First-principles data

Formula & Space group & Method & Remark & Result \\
\hline
MnFeTaO$_{6}$ & P-42$_{1}$m & r2SCAN & - & conventional cell volume 186.8 Å³; number of atoms in the cell 18 \\
Mg$_{4}$Pt$_{2}$Ga$_{3}$ & C2/m & PBEsol & - & conventional cell volume (18 atoms) 317.5 Å³; volume per atom 17.64 Å³ \\
Gd3Ni8Sb4 & Fm-3m & PBE+U & - & conventional cell volume 2041 Å³; number of atoms in the cell 120 \\
Zr$_{3}$O & R-3 & r2SCAN & - & conventional cell volume (hexagonal axes) 432.7 Å³; number of formula units Z 6 \\
YLuCl$_{2}$Br$_{4}$ & C2 & rev-vdW-DF2 & - & conventional cell volume 519.7 Å³; number of formula units Z 2; volume per atom 32.48 Å³ \\
1T-PtS$_{2}$ & - & optB88-vdW & - & conventional cell volume (Z = 1) 57.16 Å³; volume per atom 19.05 Å³ \\
Ca2YN2 & P-3m1 & r2SCAN & - & conventional cell volume (Z = 1) 99.65 Å³; volume per atom 19.93 Å³ \\
Ga7N5P2 & I-4m2 & r2SCAN & - & conventional cell volume (28 atoms) 381.0 Å³; volume per atom 13.61 Å³ \\
AgCuFe$_{2}$O$_{4}$ & P-6m2 & HSE06 & doubtful: the run may have ended in a false, metastable or unconverged electronic or spin state & conventional cell volume (8 atoms) 85.74 Å³ \\
TaNi$_{5}$ & Cmmm & PET-OMat-S (machine-learned potential) & - & conventional cell volume 141.6 Å³; number of atoms in the cell 12 \\
BaGaThN$_{3}$ & C2/c & r²SCAN+rVV10 & - & conventional cell volume 784.3 Å³; number of atoms in the cell 48 \\
Si3Ge5 & P-43m & r2SCAN & - & conventional cell volume 174.5 Å³; number of formula units Z 1 \\
YFeSi2 & P21/m & r2SCAN & - & conventional cell volume 129.7 Å³; number of atoms in the cell 8 \\
hexagonal K3Bi & P63/mmc & PBE & - & conventional cell volume 371.0 Å³; number of formula units Z 2 \\
HfMoP2 & Imm2 & PBE & - & conventional cell volume (Z = 2) 129.7 Å³; volume per atom 16.22 Å³ \\
RhPt & I4$_{1}$/amd & r²SCAN+SOC & - & conventional cell volume 116.0 Å³; number of atoms in the cell 8 \\
AgCd26Se26At & R3m & HSEsol & - & conventional cell volume (hexagonal axes, 162 atoms) 4576 Å³ \\
Hf$_{3}$Zr$_{3}$GaBi$_{2}$ & P-62m & r2SCAN & - & conventional cell volume 201.1 Å³; number of atoms in the cell 9 \\
C$_{3}$H$_{12}$GaN & R3m & r²SCAN+D3(BJ) & - & conventional cell volume (hexagonal axes, 51 atoms) 459.5 Å³; volume per atom 9.011 Å³ \\
Cs$_{2}$SnBi$_{2}$ & Ibam & r2SCAN & - & conventional cell volume (20 atoms) 1014 Å³ \\
In$_{2}$AsP & Cm & r²SCANh & - & conventional cell volume 429.9 Å³; number of formula units Z 4 \\
FeRhPt & Cmcm & r2SCAN & - & conventional cell volume (Z = 4) 168.4 Å³ \\
Mn$_{5}$S$_{8}$ & F-43m & r²SCAN+rVV10 & - & conventional cell volume (52 atoms) 964.6 Å³ \\
LiBGeO$_{4}$ & I-4 & r²SCAN+D3(BJ) & - & conventional cell volume 137.9 Å³; number of formula units Z 2 \\
LiBiSe$_{2}$ & C2/c & r²SCAN+rVV10 & - & conventional cell volume (Z = 8) 770.9 Å³; volume per atom 24.09 Å³ \\
BeAg2GeO4 & I-4, no. 82 & r2SCAN & - & conventional cell volume (Z = 2) 188.3 Å³ \\
Ba$_{3}$Sr$_{2}$Pd$_{2}$ & C2/m & r2SCAN & - & conventional cell volume 592.1 Å³; number of formula units Z 2 \\
BaCaGa$_{4}$O$_{8}$ & Imm2 & r2SCAN & - & conventional cell volume (28 atoms) 391.2 Å³ \\
TiNbMo$_{2}$ & Fm-3m & PBEsol & - & conventional cell volume (16 atoms) 252.3 Å³ \\
RbNiP3O9 & P-6c2 & PBE+U & - & conventional cell volume 394.2 Å³; number of atoms in the cell 28; volume per atom 14.08 Å³ \\
HfTi$_{2}$ZrO$_{8}$ & P422 & MS2 & - & conventional cell volume 125.0 Å³; number of formula units Z 1 \\
BaFe$_{2}$O$_{4}$ & P6$_{3}$22 & PBE & - & conventional cell volume 227.5 Å³; number of formula units Z 2 \\